* Ba₆IrO (barium iridium oxide) [P3̄1m]: r²SCAN+rVV10 net spin moment (with spin-orbit coupling) 0.39 μB per formula unit
* Na₄LiPu₃O₁₂ (sodium lithium plutonium oxide) [Im3̄m]: DFT-r2SCAN net spin moment (with spin-orbit coupling) 2.80 μB per formula unit
* K3SrAc2O6 [C2/m]: DFT-r2SCAN net spin moment (with spin-orbit coupling) 0.79 μB per formula unit
* ScHfZnGa intermetallic [P4mm]: DFT-r2SCAN net spin moment (with spin-orbit coupling) 0.08 μB per formula unit
* Y₃Rh₄Sn intermetallic [R3̄m]: DFT-r2SCAN net spin moment (with spin-orbit coupling) 0.40 μB per formula unit
* Sc5Ta [Amm2]: DFT-r2SCAN net spin moment (with spin-orbit coupling) 1.35 μB per formula unit
* Ba₄BiP₂ (barium bismuth phosphide) [I4̄2d]: r²SCAN+rVV10 net spin moment (with spin-orbit coupling) 0.00 μB per formula unit
* FeSn [Pmma]: DFT-r2SCAN net spin moment (with spin-orbit coupling) 2.49 μB per formula unit
* Sc₆InBi intermetallic [P4/mmm]: DFT-r2SCAN net spin moment (with spin-orbit coupling) 5.40 μB per formula unit